Calculated properties

Q: What does r2SCAN+U give for a (20-1)-oriented Sr2CoMoO6 surface (C2/m) (outermost layer a half layer of Co, subsurface O)?
A: The site-projected magnetic moment of the outermost Co atoms is 2.32 Bohr magnetons.